C28H12F4I2N2 (P-1) / r²SCAN+rVV10 / splitting of the top two valence bands: 0.14 eV
trigonal Ti₂SnO₆ (No. 162) / r2SCAN / volume per atom: 10.8 Å³ per atom